γ-NaFeO₂ / r2SCAN+U / elastic constant C11: 75.3 GPa / elastic constant C12: 57.9 GPa / elastic constant C13: 75.9 GPa / elastic constant C33: 136 GPa / elastic constant C44: 37.6 GPa / elastic constant C66: 31.7 GPa
tetragonal SrAuIn₅ (P4/mmm) / r2SCAN / elastic constant C11: 84.5 GPa / elastic constant C12: 27.3 GPa / elastic constant C13: 35.2 GPa / elastic constant C33: 74.4 GPa / elastic constant C44: 11.6 GPa / elastic constant C66: 22.4 GPa